Computed values

[HSE06] NiPtFeMn [Imm2] (remark: doubtful: it relaxed to a cell whose proportions differ from the given one's by over 8%): volume of the unit cell (8 atoms) = 112.4 Å³, volume per atom = 14.04 Å³
[PET-OMat-S (machine-learned potential)] CuAg [R-3m]: volume of the unit cell (hexagonal axes, Z = 3) = 89.87 Å³
[r2SCAN] SnGe [P63mc]: volume of the unit cell = 114.9 Å³, number of formula units Z = 2, volume per atom = 28.73 Å³
[WC] BiK2LiBr6 [R3]: volume of the unit cell (hexagonal axes) = 973.1 Å³, number of atoms in the cell = 30, volume per atom = 32.44 Å³
[r2SCAN+rVV10] InSb2P3S12 [I-4]: volume of the unit cell = 907.9 Å³, number of atoms in the cell = 36
[HSE06] ZnLiRbO2 [C2/m]: volume of the unit cell = 275.9 Å³, number of formula units Z = 4, volume per atom = 13.80 Å³
[MACE-MPA-0 (machine-learned potential)] Ag3AuNi2 [P4/mmm]: volume of the unit cell (Z = 1) = 93.88 Å³, volume per atom = 15.65 Å³
[r2SCAN+D3(BJ)-ATM] C13H10N4O5 [C2]: volume of the unit cell (64 atoms) = 615.4 Å³, volume per atom = 9.615 Å³
[r2SCAN] RhCrTi2 [P4/mmm]: volume of the unit cell (Z = 1) = 57.48 Å³
[r2SCAN] NbSrSbO6 [P-31c]: volume of the unit cell (18 atoms) = 261.7 Å³
[r2SCAN] AgMo6S8 [R-3]: volume of the unit cell (hexagonal axes) = 823.0 Å³, number of formula units Z = 3
[PBE] RbKAu6S4 [Cm]: volume of the unit cell = 697.3 Å³, number of atoms in the cell = 24
[r2SCAN] GeWO5 [I4mm]: volume of the unit cell (Z = 2) = 223.9 Å³, volume per atom = 15.99 Å³
[HSE06] ZrPtSi3 [P2/m]: volume of the unit cell (Z = 2) = 165.0 Å³
[r2SCAN] orthorhombic Ni3Sb: volume of the unit cell (8 atoms) = 100.2 Å³, volume per atom = 12.53 Å³
[PBEsol] Y3IrZn2Al3 [P-62m]: volume of the unit cell = 175.3 Å³, number of formula units Z = 1